DFT results

DFT-r2SCAN run on Sr₃Pt₄Zn₄ in Immm finished: width of the photon-energy range with hyperbolic dispersion = 0.00 eV, interband ε2 averaged over 800–2500 nm = 29